First-principles data

## zinc indium sulfide (Zn₃In₂S₆) in P3m1
r²SCAN results
net moment per formula unit: 0.00 μB

## Co-Ir compound CoIr₃ in I4/mmm
PBEsol+SOC results
net moment per formula unit: 1.00 μB